Computed values

When O9ScSr3Ti2 in P-3m1 is calculated with DFT-r2SCAN, the ħω_p (intraband, unscreened) is 1.71 eV, the minimum unscreened plasma energy over polarizations is 1.61 eV, the energy of the lowest plasmon mode is 1.00 eV, the above-plasmon transparency window width is 2.54 eV, the solar absorptance of an opaque sample is 83 % and the light transmittance τv of a 10 nm layer is 96 %.

We ran DFT-r2SCAN on the (12-38) surface of Co4Fe3Ga in R-3m and found that its work function φ is 4.25 eV.

When CoLaZr in P4/nmm is calculated with DFT-r2SCAN, the ħω_p is 4.56 eV, the root-mean-square Fermi velocity is 4.41 ×10⁵ m/s, the product of resistivity and mean free path is 10.9 ×10⁻¹⁶ Ω m², the lowest Drude plasma frequency is 4.23 eV, the max. plasma freq. is 5.14 eV and the ρλ product along the best axis is 8.91 ×10⁻¹⁶ Ω m².

We ran DFT-r2SCAN on LiGdPt4 in F-43m and found that its volume-normalized absorption cross section of a small nanosphere in water (400–700 nm) is 17 μm²/μm³ and its volume-normalized absorption cross section of a small nanosphere in water (700–1350 nm) is 4.2 μm²/μm³.

We ran r²SCAN with the gap of HSE06, with independent particles on Sr3Ca2Ge2N6 in C2/c and found that its thin-film extinction coefficient (k) at λ = 193 nm is 1.06 and its refractive index n of the film at 193 nm is 2.33.

We ran r²SCAN with HSE06 band edges on a Va(In) center in InS in I4/mmm (in the growth limit that most favours this defect) and found that its ΔHf (EF = E_VBM + Eg/2) is 1.86 eV.

We ran r²SCAN with HSE06 band edges on Sn on amorphous HfO2 (remark: a learned potential made the glass; doubtful) and found that its p-type Schottky barrier height is 3.672 eV.

When amorphous Ge30In6Se64 is calculated with r²SCAN with HSE06's shift (remark: a learned potential made the glass; this method failed a lab check: Tauc gap, between like materials), the calculated Tauc bandgap Eg is 1.548 eV.

We ran r²SCAN+rVV10 on CsGdS2 in P63/mmc and found that its elastic constant C11 is 81.4 GPa, its elastic constant C12 is 28.3 GPa, its elastic constant C13 is 26.3 GPa, its elastic constant C33 is 89.0 GPa and its elastic constant C44 is 25.7 GPa.

When Co7Pt in Fm-3m is calculated with DFT-r2SCAN, the ħω_p (intraband, unscreened) is 6.07 eV, the −ε′/ε″ (633 nm) is 0.43, the solar absorptance of an opaque sample is 29 %, the light transmittance τv of a 10 nm layer is 21 % and the average interband ε₂ between 800 and 2500 nm is 53.

When AsBa2CuO in P21/m is calculated with r²SCAN+rVV10, the ΔE(VB1–VB2) is 0.11 eV.

We ran DFT-PBEsol on HfPtHg in P21/m and found that its calculated electronic band gap is 0.00 eV.

When CsLuO2 in P63/mmc is calculated with TASK, the mh* (harmonic average over directions) is 1.351 m_0.

We ran DFT-r2SCAN on MoRu4Sc3 in R-3m (remark: metallic, and in good metals electrons carry most of the heat) and found that its Pugh ratio (K/G) is 2.03, its longitudinal elastic wave velocity (vl) is 6.06 km/s, its vt is 3.31 km/s, its average elastic wave velocity vm is 3.69 km/s, its Debye temp. is 437 K and its minimum phonon thermal conductivity is 1.1 W/(m K).

When Ag3Al2GaSe6 in C2 is calculated with r²SCAN0, the calculated electronic band gap is 2.49 eV.

We ran r²SCAN+rVV10 on P2Se6Sn2 in P21/c and found that its Sn-projected mean phonon frequency is 68 cm-1, its P-projected mean phonon frequency is 371 cm-1 and its Se-projected mean phonon frequency is 129 cm-1.